Calculated properties

Calculations on the 121Sb Mössbauer spectrum of Sr2Rh2Sb (C2/c) with r2SCAN yield a δ(Sb) relative to InSb of 1.64 mm/s, an electric quadrupole interaction parameter eQV_zz for antimony of 1.54 mm/s, a main component V_zz of the EFG tensor at Sb of -3.52 ×10²¹ V/m² and a η_Q(Sb) of 0.91.